We ran MS1 on CsNa₂BN₂ [I4/mmm] and found that its effective mass of electrons is 0.37 m_0.

When Fe₅PtNi₆ [Cmmm] is calculated with r2SCAN, the magnetic moment is 1.6 Bohr magnetons per atom.

We ran r2SCAN+rVV10 with HSE06 band edges on As on S's site in CdInAsS [R3m] (in the growth that favours it most) and found that its defect formation energy E^f for a mid-gap Fermi level is 0.38 eV.

When Ag on Sn's site in AgSnO(PO4) [C2/c] is calculated with DD-RSH-CAM, the charge-state transition level (2-/3-) referenced to the VBM is 4.44 eV and the charge-state transition level (2-/3-) under the CBM is 0.66 eV.

We ran PBEsol on Hg5SSe4 [R3m] and found that its formation enthalpy is -0.2 eV/atom.

We ran r2SCAN+rVV10 on Cr₂Te₂BrCl [Pmm2] and found that its Cr root mean square displacement (1D RMSD) at 298 K is 0.094 angstrom, its Te root mean square displacement (1D RMSD) at 298 K is 0.093 angstrom, its Br root mean square displacement (1D RMSD) at 298 K is 0.123 angstrom and its Cl root mean square displacement (1D RMSD) at 298 K is 0.121 angstrom.

When SrCa₈As₆ [R-3] is calculated with r2SCAN and r2SCAN+rVV10, the highest polar longitudinal optical phonon frequency is 264 cm-1.

We ran r2SCAN on Ti₂Ir₃Ga₂ [R-3m] and found that its shortest Ir–Ga distance is 2.54 angstrom and its shortest Ti–Ir distance is 2.56 angstrom.

When the (110) Ga₈BiAs₇ surface [F-43m] (terminated by Ga₄BiAs₃ over Ga, from the bulk band edges) is calculated with HSE06, the E_vac − E_CBM is 4.3 eV.

When CuInTe₂(001) [I-42d] deposited on InAs(100) [F-43m], lattice match 2 is calculated with HSE06 (remark: not checked against measurements), the valence band offset (film relative to the substrate) is 0.63 eV and the conduction band offset (film relative to the substrate) is 1.17 eV.

We ran r2SCAN on Sc₂Rh₄ZnIn [P4/mmm] and found that its average Bader volume of Sc is 9.6 Å^3, its average Bader volume of Rh is 19.4 Å^3, its average Bader volume of Zn is 12.4 Å^3 and its average Bader volume of In is 15.6 Å^3.

We ran LDA on CaSiF₆ (calcium hexafluorosilicate) [Fm-3m] and found that its Hill shear modulus is 30.43 GPa, its Hill Young's modulus EH is 80.83 GPa, its stiffness matrix element C11 is 204.6 GPa, its stiffness matrix element C12 is 15.27 GPa and its stiffness matrix element C44 is 10.69 GPa.

We ran HSE06 on CaMgIn2Cl6 [R-3] and found that its calculated smallest direct gap is 4.41 eV and its calculated SOC-corrected band gap is 4.38 eV.

When Mn₃Co [I4/mmm] is calculated with r2SCAN, the CIE 1976 lightness is 79.

When Yb3Ag2 [P4/mbm] is calculated with r2SCAN, the N(EF) is 0.98 per eV per atom.

We ran r2SCAN+D3(BJ) on Sb₂SeTe₂ [P-1] and found that its unit-cell edge length a is 4.196 angstrom, its length of lattice vector b is 11.09 angstrom and its c lattice constant is 11.31 angstrom.

We ran PBEsol on Fe6In2SnPb3 [Imm2] (at 9 GPa) (remark: not the ground state) and found that its magnetic moment is 0.8 Bohr magnetons per atom.

When the V₃Ge(100) [Pm-3n]/Au(100) [Fm-3m] interface is calculated with r2SCAN+rVV10, the work of separation per unit area is 3.35 J m-2, the shortest nearest-neighbor distance across the interface is 2.62 angstrom and the ΔΦ (film relative to the substrate) is -1.54 eV.

When C₁₄H₁₃BrN₂OS [P-1] is calculated with r2SCAN + spin-orbit coupling, the SOC-induced valence-band spin splitting is 0.00 meV, the valence-band spin-splitting strength αv is 0.00 eV Å, the conduction-band spin splitting is 0.00 meV and the SOC-induced spin-splitting parameter α (conduction band) is 0.00 eV Å.

When ordered Sr₀.₂₅Ca₀.₇₅Cl₂ [Pm-3m] is calculated with PET-OMat-S (machine-learned potential) (remark: doubtful: the cell and its end members may not have kept one structure), the mixing energy relative to SrCl₂ and CaCl₂ in the Fm-3m structure is 5.326 meV per atom.

When Hf₂CuGe [P4/mmm] is calculated with N12, the lowest zone-centre optic mode frequency (negative when imaginary) is 70.06 cm-1.

We ran r2SCAN with HSE06 band edges on a missing Zn atom in ZnTiF₆ (zinc hexafluorotitanate) [R-3] and found that its zero-phonon energy for electron capture at a centre of charge -1 is 4.26 eV, its reorganisation energy λ for electron capture by a centre of charge -1 is 2.75 eV, its mean energy of the phonons coupled to electron capture by a center of charge -1 is 43 meV, its Huang–Rhys factor (lower bound) for electron capture in the -1 charge state is 63.7, its classical activation energy for non-radiative electron capture by a centre of charge -1 is 0.21 eV and its vertical emission energy for radiative electron capture by the -1 state is 1.51 eV.

We ran r2SCAN+rVV10 on Tl₂ReOCl₅ [I4mm] and found that its electric field gradient Vzz at Tl is 5.33 ×10²¹ V/m², its Tl quadrupolar asymmetry parameter ηQ is 0.70, its electric field gradient Vzz at Re is 19.4 ×10²¹ V/m², its Re quadrupolar asymmetry parameter ηQ is 0.00, its magnitude of e²qQ/h at the Re site is 912 MHz and its highest pure quadrupole resonance frequency of rhenium is 274 MHz.

We ran HSE06 on Cs₂NaAmI₆ [Fm-3m] and found that its calculated VBM–CBM gap is 1.7 eV.

We ran SevenNet-0 (machine-learned potential) on Ba₄MgAl [P4/mmm] (on the lattice of Ba4MgIn) and found that its lowest zone-centre optic mode frequency (negative when imaginary) is 12.93 cm-1.

We ran r2SCAN+rVV10 on Pm-3m NdHg(110) on P42/mnm MgF2(110) and found that its shortest nearest-neighbor distance across the interface is 2.46 angstrom and its interface dipole Δ is -0.39 eV.

We ran r2SCAN+U on BaIn2UBr8 [P2/m] and found that its absolute value of the spin moment μS at the U site (SOC included) is 1.86 Bohr magnetons and its total spin magnetic moment with spin-orbit coupling is 1.91 μB per formula unit.

We ran r2SCAN on NbOF₃ (niobium oxytrifluoride) [P2₁2₁2₁] and found that its a-axis lattice thermal conductivity at 300 K (r2SCAN, phonon BTE) is 1.74 W/(m K), its r2SCAN lattice thermal conductivity κL in the b direction at 300 K from the phonon Boltzmann equation is 2.75 W/(m K), its r2SCAN BTE lattice thermal conductivity along c at 300 K is 1.75 W/(m K), its κ-weighted median phonon MFP (r2SCAN, BTE, 300 K) is 8.7 nm, its isotopically pure average lattice thermal conductivity at 300 K (r2SCAN, BTE) is 2.09 W/(m K) and its Γ_4ph/Γ_total of heat-carrying phonons at 300 K (r2SCAN, BTE) is 16.0 %.

When SrPtSbO₆ [P312] (at 600 K) is calculated with r2SCAN, the phonon frequency below which 50% of the heat is carried is 61 cm-1 and the phonon frequency below which 90% of the heat is carried is 151 cm-1.

When Y₆Bi₃Sb₂Te [C2/m] is calculated with r2SCAN+rVV10, the bulk modulus B0 is 64 GPa.

We ran r2SCAN+rVV10 on C₇H₅N₃O₆ [P-1] and found that its energy above hull (E_hull) is 670 meV per atom, its atomization energy per atom is 4.72 eV/atom and its D_calc is 1.80 g/cm^3.

We ran r2SCAN+rVV10 on La₄SbTe₃ [I4/mmm] (remark: metallic, and in good metals electrons carry most of the heat) and found that its bulk-to-shear modulus ratio is 2.05, its longitudinal sound velocity vL is 3.91 km s⁻¹, its speed of sound (transverse waves) is 2.13 km s⁻¹, its mean sound velocity vm is 2.37 km s⁻¹, its Debye temperature (ΘD) is 218 K and its minimum lattice contribution to the thermal conductivity is 0.43 W/(m K).